Simulation summary

According to r2SCAN meta-GGA, SnIn2Pt2RuY3 (Amm2) has a ruthenium electric field gradient (V_zz) of 13.1 ×10²¹ V/m², an unsigned quadrupole coupling constant (QCC) of Ru of 146 MHz, a highest-frequency Ru NQR line of 43.8 MHz, an indium electric field gradient (V_zz) of 4.21 ×10²¹ V/m² and an indium electric field gradient (EFG) asymmetry parameter of 0.55. According to r2SCAN meta-GGA, LaAgSi2 (Cmcm) has a lanthanum electric field gradient (V_zz) of 0.56 ×10²¹ V/m², a lanthanum electric field gradient (EFG) asymmetry parameter of 0.31, an unsigned quadrupole coupling constant (QCC) of La of 2.81 MHz, a highest-frequency La NQR line of 0.596 MHz, a silver electric field gradient (V_zz) of -3.10 ×10²¹ V/m² and a silver electric field gradient (EFG) asymmetry parameter of 0.42.